DFT results

| crystal | symmetry | functional | thermal pressure at 300 K (a) [MPa/K] | thermal pressure at 300 K (b) [MPa/K] | thermal pressure at 300 K (c) [MPa/K] |
|---|---|---|---|---|---|
| AlTi<sub>4</sub>N<sub>3</sub> | P6<sub>3</sub>/mmc, hexagonal | r²SCAN | 4.5 | 4.5 | 4.2 |
| MnP-type RhSi | - | r²SCAN | 5.1 | 5.4 | 4.1 |